Simulation summary

* TiMoN (I41md), (110) face, 4.4 Å slab: PBE work function φ 3.59 eV
* Li3AsF6 (Fmm2): r2SCAN E_form -2.76 eV/atom